1. K2UTiTe4 in P2/m: r²SCAN+rVV10 formation energy -1.13 eV/atom
2. Ga<sub>5</sub>CoV in No. 123: DFT (r2SCAN) nearest neighbours (Co–Ga) 2.41 Å, nearest neighbours (Ga–Ga) 2.59 Å, nearest neighbours (V–Ga) 2.73 Å
3. CoNbTiSi<sub>2</sub> in No. 119, pressure: 7.5 GPa: WC net magnetic moment 0.34 μB/atom
4. anhydrite (CaSO<sub>4</sub>) in No. 63: DFT (r2SCAN) mean Bader charge (Ca) 1.69 e, mean Bader charge (S) 4.10 e, mean Bader charge (O) -1.45 e